Simulation summary

GFN1-xTB (tight binding) predicts that Co₃NiSi₈ in R3̄m, rhombohedral has a conventional cell volume (hexagonal axes, Z = 3) of 500.8 Å³. r2SCAN+SOC predicts that MoAl3 in P4/mmm has a unit-cell volume (Z = 1) of 62.13 Å³ and a volume per atom of 15.53 Å³. r²SCAN gives Ca₂In₆SiGe in Amm2, orthorhombic a unit cell volume of 529.0 Å³ and a number of atoms in the cell of 20. GGA-PBEsol predicts that ZrRuFeSn in P4₂/mmc, tetragonal has a volume of the conventional unit cell of 124.7 Å³ and a number of atoms in the cell of 8. SevenNet-l3i5 (machine-learned potential) predicts that ZrPt₅Co₂ in I4/mmm, tetragonal has a volume of the conventional unit cell (16 atoms) of 239.6 Å³. GGA-PBEsol predicts that anatase (TiO₂) has a conventional cell volume (Z = 4) of 135.7 Å³. GGA-PBEsol predicts that CaPbGeO₄ in Fdd2, orthorhombic has a conventional cell volume (Z = 8) of 830.1 Å³. GGA-PBEsol gives Zr2CoRh in Cmmm a unit-cell volume of 261.3 Å³ and a number of atoms in the cell of 16. GGA-PBEsol gives FeNiB₂ in Amm2, orthorhombic a cell volume V of 61.97 Å³ and a number of atoms in the cell of 8. DFT-LDA gives double perovskite Ba₂ScNbO₆ a unit-cell volume (Z = 4) of 535.6 Å³. MACE-MPA-0 (machine-learned potential) gives Ni2PCl in P3m1 (remark: doubtful: it relaxed to a cell whose proportions differ from the given one's by over 8%) a unit cell volume (4 atoms) of 67.43 Å³. r2SCAN-L predicts that SrCaSi₄ in P3̄m1, trigonal has a volume of the unit cell (6 atoms) of 133.6 Å³.